Calculations on hole carriers in NiAs-type MgTe with r2SCAN + SOC (remark: The undoped crystal's own electrons and holes change the coefficient by 10 μV/K or more up to 10¹⁸ per cm³ at 900 K, and the second set's often at heavier doping and lower temperature too. Those values hang on the gap, and on giving electrons and holes the same relaxation time. r2SCAN usually makes a gap too narrow. HSE06 gives these bands a gap of 1.24 eV) yield a Seebeck coefficient at 900 K (doping 1e+18 per cm³) of 652 μV/K, a Seebeck coefficient at 900 K (doping 1e+19 per cm³) of 466 μV/K, a Seebeck coefficient at 900 K (doping 1e+20 per cm³) of 274 μV/K and a Seebeck coefficient at 900 K (doping 1e+21 per cm³) of 116 μV/K.
With r2SCAN meta-GGA, we obtain for Ta5B6 (space group Cmmm) a formation energy of -0.85 eV/atom.
With r2SCAN and r2SCAN+rVV10, we obtain for K3PS4 (space group Pnma) a static dielectric constant of 7.2.
Calculations on CrTa12 (space group R-3m) with r2SCAN meta-GGA yield a resistivity times mean free path along worst axis of 26.1 ×10⁻¹⁶ Ω m².